First-principles data

Calculations on TiRhCuZn intermetallic (space group F4̄3m, no. 216) with r²SCAN yield a ΔE_hull of 93 meV/atom, an E_coh per atom of 4.30 eV atom⁻¹, a DOS at EF of 0.82 per eV per atom, an unrenormalized Sommerfeld coefficient γ0 of 7.72 mJ/(mol K²) and a ρ_calc of 8.51 g/cm³.
Calculations on Ca₆Ge₂NS (space group P2₁/c, no. 14) with r2SCAN+rVV10 yield a ΔE_hull of 55 meV/atom, an E_coh per atom of 4.04 eV atom⁻¹, a DOS at EF of 0.50 per eV per atom, an unrenormalized Sommerfeld coefficient γ0 of 11.8 mJ/(mol K²) and a ρ_calc of 2.91 g/cm³.
With r²SCAN, we obtain for Mg3SbN (space group Pm-3m) a heat capacity at 50 K and constant volume of 19.5 J/(mol K), a heat capacity at 100 K and constant volume of 54.5 J/(mol K), a heat capacity at 200 K and constant volume of 93.0 J/(mol K), a heat capacity at 298 K and constant volume of 108.0 J/(mol K), a heat capacity at 600 K and constant volume of 120.0 J/(mol K) and a heat capacity at 1000 K and constant volume of 123.0 J/(mol K).
Calculations on Cr₂Ru₃Rh₃Zn₄ intermetallic (space group Pmmm, no. 47) (1:1 superlattice) with PBEsol+DMFT yield a Sommerfeld constant of 48.71 mJ/(mol K²).
With r²SCAN, we obtain for Cs₂Sb₃O₁₃P₃ (space group P1̄, no. 2) a vibrational entropy S_vib at T = 50 K of 80 J/(mol K), a vibrational entropy S_vib at T = 100 K of 187 J/(mol K), a vibrational entropy S_vib at T = 200 K of 361 J/(mol K), a vibrational entropy S_vib at T = 298 K of 496 J/(mol K), a vibrational entropy S_vib at T = 600 K of 792 J/(mol K) and a vibrational entropy S_vib at T = 1000 K of 1040 J/(mol K).
With r²SCAN, we obtain for tantalum niobium arsenide (TaNbAs₂) (space group Pc, no. 7) a linear CTE α_avg (300 K) of 6.182 ×10⁻⁶ K⁻¹, a heat-capacity-weighted average of the mode Grüneisen parameters at 300 K of 1.516, a heat capacity at 300 K under constant pressure of 92.96 J/(mol K) and an entropy at 298.15 K of 115.76 J/(mol K).
Calculations on YNiGa₃ intermetallic (space group I4̄m2, no. 119) with r²SCAN yield a ΔE_hull of 68 meV/atom, an E_coh per atom of 4.03 eV atom⁻¹, a DOS at EF of 0.46 per eV per atom, an unrenormalized Sommerfeld coefficient γ0 of 5.45 mJ/(mol K²) and a ρ_calc of 6.95 g/cm³.
With r2SCAN+rVV10, we obtain for amorphous Ge₃₅As₃₁Te₃₄ (at.%) (remark: a learned potential made the glass) a S_vib(300 K) of 5.06 k_B per atom and a zero-point energy per atom of 24.4 meV/atom.
Calculations on RuRh₂ intermetallic (space group Immm, no. 71) with PBEsol+DMFT yield a Sommerfeld constant of 7.770 mJ/(mol K²).
With r²SCAN, we obtain for CuGe₃P₄ (space group Pmn2₁, no. 31) a ΔE_hull of 62 meV/atom, an E_coh per atom of 3.69 eV atom⁻¹, a DOS at EF of 0.13 per eV per atom, an unrenormalized Sommerfeld coefficient γ0 of 2.40 mJ/(mol K²) and a ρ_calc of 4.32 g/cm³.
Calculations on lanthanum zinc rhodium oxide (La₂ZnRhO₆) (space group R3̄, no. 148) with r²SCAN yield a ΔE_hull of 12 meV/atom, an E_coh per atom of 5.67 eV atom⁻¹, a DOS at EF of 0.13 per eV per atom, an unrenormalized Sommerfeld coefficient γ0 of 3.0 mJ/(mol K²) and a ρ_calc of 7.29 g/cm³.
With PET-MAD, harmonic, on a structure that the potential relaxed and DFT didn't, we obtain for lead indium gallium telluride (Pb₂InGaTe₅) (space group Pna2₁, no. 33) an ω_upper/ω_lower of the lowest phonon gap (MLIP, 1 if none) of 1.13, a zero-point vibrational energy (ZPVE) from a machine-learning interatomic potential of 17.5 meV/atom and a vibrational entropy at 298 K from a machine-learning potential of 450.9 J/(mol K).
With r²SCAN, we obtain for Sc₂ZrRh₃ intermetallic (space group Cmmm, no. 65) a ΔE_hull of 21 meV/atom, an E_coh per atom of 6.00 eV atom⁻¹, a DOS at EF of 0.71 per eV per atom, an unrenormalized Sommerfeld coefficient γ0 of 9.96 mJ/(mol K²) and a ρ_calc of 7.98 g/cm³.
With r2SCAN, harmonic, at constant volume, we obtain for Al₄Si₃O₁₂ (space group I4̄2d, no. 122) a harmonic vibrational heat capacity at 298 K calculated with r2SCAN of 285 J/(mol K).
Calculations on Rh₄In₃Sn intermetallic (space group I4/mmm, no. 139) with r²SCAN yield a ΔE_hull of 30 meV/atom, an E_coh per atom of 4.51 eV atom⁻¹, a DOS at EF of 0.32 per eV per atom, an unrenormalized Sommerfeld coefficient γ0 of 6.08 mJ/(mol K²), a ρ_calc of 10.99 g/cm³ and a ΔEf with SOC of -0.477 eV atom⁻¹.
Calculations on PtSi₃As₂ (space group P1, no. 1) with r²SCAN yield a vibrational entropy S_vib at T = 50 K of 10.2 J/(mol K), a vibrational entropy S_vib at T = 100 K of 39.6 J/(mol K), a vibrational entropy S_vib at T = 200 K of 100.8 J/(mol K), a vibrational entropy S_vib at T = 298 K of 149.4 J/(mol K), a vibrational entropy S_vib at T = 600 K of 246.0 J/(mol K) and a vibrational entropy S_vib at T = 1000 K of 320.4 J/(mol K).